Q: What does r2SCAN+rVV10 with HSE06 band edges give for N incorporated on the Te sublattice in BaLaAuTeSe₂ [Cmcm] (in the growth limit that most favours this defect)?
A: The formation energy with Fermi level in mid gap is 2.97 eV.